GeTeF6 in R-3 (under 10 GPa pressure) was studied in LDA, where its electron effective mass equals 0.90 electron masses. Within r2SCAN, ThZnGe2 in I4/mmm is found to have a volume of 21 Å³ per atom.